PET-OMat-S (machine-learned potential) predicts that Al2CS in I-42d has a lowest zone-center optical phonon frequency (negative if imaginary) of 185.2 cm⁻¹, an average κL at 300 K of 51.85 W m⁻¹ K⁻¹, a κph(300 K) perpendicular to the c axis of 51.02 W m⁻¹ K⁻¹, a κL along the c axis at 300 K of 53.52 W m⁻¹ K⁻¹ and a κl,avg (300 K, no isotope scattering) of 52.69 W m⁻¹ K⁻¹.

MACE-MPA-0 (machine-learned potential) predicts that YbNi4Au in F-43m has a lowest zone-center optical phonon frequency (negative if imaginary) of 87.41 cm⁻¹.

r²SCAN predicts that PtGe in P213 has a lowest zone-center optical phonon frequency (negative if imaginary) of 34.71 cm⁻¹.

MACE-MPA-0 (machine-learned potential) gives In4GaP3Sb2 in R3m a lowest zone-center optical phonon frequency (negative if imaginary) of 28.71 cm⁻¹.

r²SCAN gives Sr9Te2Se in C2/m a lowest zone-center optical phonon frequency (negative if imaginary) of 30.87 cm⁻¹.

PBEsol gives Ca2NI in P6_3/mmc (biaxially strained by +1% in the (10-10) plane) a lowest zone-center optical phonon frequency (negative if imaginary) of 49.87 cm⁻¹, an average high-frequency dielectric constant of 5.810 and an isotropically averaged refractive index n(λ → ∞) of 2.410.

MACE-MPA-0 (machine-learned potential) predicts that ω-Fe in P6/mmm has a lowest zone-center optical phonon frequency (negative if imaginary) of -181.7 cm⁻¹.

PBEsol gives AgTaW2Mo4 in P4/mmm a lowest zone-center optical phonon frequency (negative if imaginary) of 97.80 cm⁻¹, a phonon-limited in-plane resistivity ρab at 300 K of 26.02 μΩ·cm, a phonon-limited electrical resistivity ρc at 300 K of 22.63 μΩ·cm, an electron-phonon interaction constant lambda of 0.447 and an electronic mean free path ℓ at 300 K of 5.463 nm.

PBEsol gives KCd2InSe2S2 in Fmm2 a lowest zone-center optical phonon frequency (negative if imaginary) of 44.34 cm⁻¹.

MACE-MPA-0 (machine-learned potential) gives FeIr4Zn2Sn in P4/mmm (remark: doubtful: it relaxed to a cell whose proportions differ from the given one's by over 8%) a lowest zone-center optical phonon frequency (negative if imaginary) of 80.39 cm⁻¹.

PET-OMat-S (machine-learned potential) gives Ru2W3CN4 in P3m1 a lowest zone-center optical phonon frequency (negative if imaginary) of -173.0 cm⁻¹.

PET-OMAD-S (machine-learned potential) gives Be4Zn4S5Se3 in R3m a lowest zone-center optical phonon frequency (negative if imaginary) of 35.28 cm⁻¹, an average κL at 300 K of 19.13 W m⁻¹ K⁻¹, a κph(300 K) perpendicular to the c axis of 22.73 W m⁻¹ K⁻¹, a κL along the c axis at 300 K of 11.95 W m⁻¹ K⁻¹ and a κl,avg (300 K, no isotope scattering) of 20.75 W m⁻¹ K⁻¹.

PET-OMat-S (machine-learned potential) predicts that ZrHfRu2 in P4/mmm has a lowest zone-center optical phonon frequency (negative if imaginary) of 97.05 cm⁻¹.

PET-MAD-S 1.6 (machine-learned potential) predicts that HfMo2VC4 in P4/mmm has a lowest zone-center optical phonon frequency (negative if imaginary) of -175.6 cm⁻¹.

r²SCAN gives AgCu2AuSn2 in I4mm a lowest zone-center optical phonon frequency (negative if imaginary) of 44.85 cm⁻¹.

PET-MAD-S 1.6 (machine-learned potential) gives Sc3SiSe in P21/m a lowest zone-center optical phonon frequency (negative if imaginary) of 90.38 cm⁻¹.